First-principles data

MoSeS (P63/mmc), random substitutional alloy by r²SCAN+rVV10 => average Mo–Se bond length 2.53 Å, average Mo–S bond length 2.41 Å